1. C14H18O6 (P-1): r2SCAN+rVV10 energy above hull (E_hull) 161 meV/atom, cohesive energy of the solid 4.79 eV atom⁻¹, mass density 1.50 g/cc
2. CuInSn (No. 131): HSE12 DOS within ~0.2 eV of E_F 0.287 states/eV per atom